First-principles data

- Fe6 Ga1 Si1 [No. 123]: r2SCAN convex hull distance ΔE_hull 2 meV per atom, atomisation energy per atom 4.61 eV per atom, total density of states (TDOS) at EF 0.42 per eV per atom, unenhanced Sommerfeld coefficient γ 7.84 mJ/(mol K²), density 7.62 g cm⁻³
- B2 HoHg: r2SCAN (remark: 4f levels left out) convex hull distance ΔE_hull 0.0 meV per atom, total density of states (TDOS) at EF 0.65 per eV per atom, unenhanced Sommerfeld coefficient γ 3.08 mJ/(mol K²), density 12.26 g cm⁻³, formation energy per atom including spin-orbit coupling -0.616 eV per atom
- Ni1 Rh5 Ta2 [No. 55]: r2SCAN convex hull distance ΔE_hull 6 meV per atom, atomisation energy per atom 6.57 eV per atom, total density of states (TDOS) at EF 0.64 per eV per atom, unenhanced Sommerfeld coefficient γ 12.00 mJ/(mol K²), density 13.8 g cm⁻³, formation energy per atom including spin-orbit coupling -0.597 eV per atom
- InSn3I8 [R-3m]: r2SCAN+rVV10 convex hull distance ΔE_hull 34 meV per atom, atomisation energy per atom 2.56 eV per atom, total density of states (TDOS) at EF 0.11 per eV per atom, unenhanced Sommerfeld coefficient γ 3.1 mJ/(mol K²), density 5.12 g cm⁻³, formation energy per atom including spin-orbit coupling -0.487 eV per atom
- Mg3 Pt1 Rh2 Y3 [No. 189]: r2SCAN convex hull distance ΔE_hull 8 meV per atom, atomisation energy per atom 4.56 eV per atom, total density of states (TDOS) at EF 0.65 per eV per atom, unenhanced Sommerfeld coefficient γ 13.86 mJ/(mol K²), density 6.58 g cm⁻³, formation energy per atom including spin-orbit coupling -0.767 eV per atom
- Pt5Ge2 [C2/c]: r2SCAN convex hull distance ΔE_hull 3 meV per atom, atomisation energy per atom 5.53 eV per atom, total density of states (TDOS) at EF 0.47 per eV per atom, unenhanced Sommerfeld coefficient γ 7.77 mJ/(mol K²), density 16.4 g cm⁻³, formation energy per atom including spin-orbit coupling -0.328 eV per atom
- Mn2Rh3Ir2 [C2/m]: r2SCAN convex hull distance ΔE_hull 40 meV per atom, atomisation energy per atom 5.53 eV per atom, total density of states (TDOS) at EF 0.84 per eV per atom, unenhanced Sommerfeld coefficient γ 13.86 mJ/(mol K²), density 13.8 g cm⁻³, formation energy per atom including spin-orbit coupling -0.241 eV per atom
- Ga3 Pt4 Sc1 Y2 [No. 115]: r2SCAN convex hull distance ΔE_hull 75 meV per atom, atomisation energy per atom 5.45 eV per atom, total density of states (TDOS) at EF 0.56 per eV per atom, unenhanced Sommerfeld coefficient γ 13.2 mJ/(mol K²), density 10.66 g cm⁻³, formation energy per atom including spin-orbit coupling -1.082 eV per atom
- Ga4 Ru2 Y3 [No. 12]: r2SCAN convex hull distance ΔE_hull 21 meV per atom, atomisation energy per atom 4.69 eV per atom, total density of states (TDOS) at EF 0.52 per eV per atom, unenhanced Sommerfeld coefficient γ 11.07 mJ/(mol K²), density 6.89 g cm⁻³
- Al2 Ba1 Ga2 Mg1 [No. 164]: r2SCAN convex hull distance ΔE_hull 67 meV per atom, atomisation energy per atom 3.07 eV per atom, total density of states (TDOS) at EF 0.49 per eV per atom, unenhanced Sommerfeld coefficient γ 6.90 mJ/(mol K²), density 4.24 g cm⁻³
- Ag2 Mg8 Ni1 [No. 12]: r2SCAN convex hull distance ΔE_hull 47 meV per atom, atomisation energy per atom 2.27 eV per atom, total density of states (TDOS) at EF 0.35 per eV per atom, unenhanced Sommerfeld coefficient γ 9.1 mJ/(mol K²), density 3.67 g cm⁻³
- Ga6 Pr1 [No. 125]: r2SCAN convex hull distance ΔE_hull 0.0 meV per atom, total density of states (TDOS) at EF 0.13 per eV per atom, unenhanced Sommerfeld coefficient γ 2.10 mJ/(mol K²), density 6.68 g cm⁻³
- Fe2 Pt9 Sc1 [No. 123]: r2SCAN convex hull distance ΔE_hull 3 meV per atom, atomisation energy per atom 5.94 eV per atom, total density of states (TDOS) at EF 0.66 per eV per atom, unenhanced Sommerfeld coefficient γ 18.6 mJ/(mol K²), density 17.6 g cm⁻³, formation energy per atom including spin-orbit coupling -0.545 eV per atom
- Ga1 Ni1 S2 [No. 160]: r2SCAN convex hull distance ΔE_hull 96 meV per atom, atomisation energy per atom 3.92 eV per atom, total density of states (TDOS) at EF 0.40 per eV per atom, unenhanced Sommerfeld coefficient γ 3.80 mJ/(mol K²), density 4.54 g cm⁻³
- Fe4 Ti1 W1 [No. 216]: r2SCAN convex hull distance ΔE_hull 133 meV per atom, atomisation energy per atom 5.19 eV per atom, total density of states (TDOS) at EF 1.12 per eV per atom, unenhanced Sommerfeld coefficient γ 15.84 mJ/(mol K²), density 9.74 g cm⁻³, formation energy per atom including spin-orbit coupling 0.027 eV per atom
- Be2 Ni3 Si2 [No. 160]: r2SCAN convex hull distance ΔE_hull 15 meV per atom, atomisation energy per atom 4.87 eV per atom, total density of states (TDOS) at EF 0.32 per eV per atom, unenhanced Sommerfeld coefficient γ 5.18 mJ/(mol K²), density 5.64 g cm⁻³
- Co1 Pd2 [No. 71]: r2SCAN convex hull distance ΔE_hull 32 meV per atom, atomisation energy per atom 4.30 eV per atom, total density of states (TDOS) at EF 0.61 per eV per atom, unenhanced Sommerfeld coefficient γ 4.29 mJ/(mol K²), density 10.85 g cm⁻³
- Ba5 Bi2 Ir1 [No. 62]: r2SCAN+rVV10 convex hull distance ΔE_hull 0.0 meV per atom, atomisation energy per atom 3.84 eV per atom, total density of states (TDOS) at EF 0.20 per eV per atom, unenhanced Sommerfeld coefficient γ 3.76 mJ/(mol K²), density 6.86 g cm⁻³, formation energy per atom including spin-orbit coupling -0.840 eV per atom
- Cu1 Mg4 Rh2 [No. 166]: r2SCAN convex hull distance ΔE_hull 93 meV per atom, atomisation energy per atom 3.37 eV per atom, total density of states (TDOS) at EF 0.33 per eV per atom, unenhanced Sommerfeld coefficient γ 5.39 mJ/(mol K²), density 5.23 g cm⁻³
- Ag1 Ga3 Sc6 [No. 11]: r2SCAN convex hull distance ΔE_hull 91 meV per atom, atomisation energy per atom 4.00 eV per atom, total density of states (TDOS) at EF 0.70 per eV per atom, unenhanced Sommerfeld coefficient γ 16.5 mJ/(mol K²), density 4.85 g cm⁻³
- Al1 Cu2 Sc8 [No. 12]: r2SCAN convex hull distance ΔE_hull 95 meV per atom, atomisation energy per atom 4.09 eV per atom, total density of states (TDOS) at EF 0.76 per eV per atom, unenhanced Sommerfeld coefficient γ 19.8 mJ/(mol K²), density 3.68 g cm⁻³
- Mn5 Nb1 V4 [No. 123]: r2SCAN convex hull distance ΔE_hull 8 meV per atom, atomisation energy per atom 4.30 eV per atom, total density of states (TDOS) at EF 0.50 per eV per atom, unenhanced Sommerfeld coefficient γ 11.7 mJ/(mol K²), density 6.90 g cm⁻³
- Al5 Ni3 [No. 15]: r2SCAN convex hull distance ΔE_hull 114 meV per atom, atomisation energy per atom 4.48 eV per atom, total density of states (TDOS) at EF 0.22 per eV per atom, unenhanced Sommerfeld coefficient γ 4.16 mJ/(mol K²), density 5.00 g cm⁻³
- Ga1 Mn2 Mo1 N1 [No. 123]: r2SCAN convex hull distance ΔE_hull 19 meV per atom, atomisation energy per atom 4.32 eV per atom, total density of states (TDOS) at EF 0.31 per eV per atom, unenhanced Sommerfeld coefficient γ 3.60 mJ/(mol K²), density 7.59 g cm⁻³